First-principles data

1. cubic CaCu3Re4O12 [Im-3]: r2SCAN+U largest atomic moment 1.07 μB, magnetisation 0.00 T, lead of parallel spins over the best other order -152 meV per magnetic atom